Crystal & Symmetry & Theory & Result \\
\hline
tetragonal magnesium cadmium zinc oxide Mg$_2$CdZnO$_4$ & I$\bar{4}$2m & PBEsol & cell volume 204.6 Å³; number of formula units Z 2; volume per atom 12.79 Å³ \\
rhombohedral Br1 Mg1 N1 Sr1 & R$\bar{3}$m & PBEsol & conventional cell volume (hexagonal axes) 459.0 Å³; number of formula units Z 6 \\
Ge3N4 & I-43d & BLYP & volume of the unit cell (28 atoms) 343.0 Å³ \\
rhombohedral intermetallic Ca$_2$TiRh$_3$ & R$\bar{3}$m & PBEsol & conventional cell volume (hexagonal axes, 18 atoms) 319.6 Å³ \\